[HSE06 hybrid DFT] Cd4Sb3As (P21): calculated E_g (direct) = 0.47 eV
[HSE06 hybrid DFT] TcCl4 (Pbca, No. 61): calculated E_g (direct) = 2.70 eV
[HSE06 hybrid DFT] Cs2RbAgCl4 (Cmcm, No. 63): calculated E_g (direct) = 4.57 eV, calculated band gap including spin-orbit coupling = 4.54 eV
[HSE06 hybrid DFT] Na3Sc2AlO6 (C2/m, No. 12): calculated E_g (direct) = 6.38 eV, calculated band gap including spin-orbit coupling = 6.11 eV
[r²SCAN0] MgTaNbO6 (Cm, No. 8): calculated E_g (direct) = 5.32 eV, volumetric mass density = 6.48 g/cm³, energy above the lowest-energy combination of other phases = 19 meV atom⁻¹
[r²SCAN+rVV10] C15H15Br2Cu2N3O3 (P-1, No. 2): calculated E_g (direct) = 1.21 eV
[an optimally tuned hybrid with spin-orbit coupling] ZrSeS (P3m1, No. 156), geometry from r2SCAN plus rVV10 nonlocal correlation: calculated E_g (direct) = 2.06 eV
[r²SCAN+rVV10] CsHg2Br (P2_1/m, No. 11): calculated E_g (direct) = 2.04 eV, calculated band gap including spin-orbit coupling = 1.28 eV